Computed values

SrPd3Sb in Imma | DFT (r2SCAN) | PDOS(EF) of strontium 4d orbitals per eV per atom of Sr 0.18 | PDOS(EF) of palladium 4d orbitals per eV per atom of Pd 0.28 | PDOS(EF) of antimony 5s orbitals per eV per atom of Sb 0.028 | PDOS(EF) of antimony 5p orbitals per eV per atom of Sb 0.51
ordered TiGe0.125Si0.875 in P-1, neutral germanium vacancy defect, Ge-rich regime | DFT (r2SCAN) | formation energy before geometry optimization 2.67 eV
NaAc(CO3)2 in Pmc21 | DFT (r2SCAN) | a-axis hole effective mass 2.0 m₀ | hole effective mass along c 20 m₀ | hole mass along the b-axis 32 m₀
cubic antiperovskite Sr3BiN, bismuth-on-nitrogen antisite, at the defect's most favorable μ limit | r2SCAN+rVV10 with HSE06 band edges | E_form (EF at midgap) 4.03 eV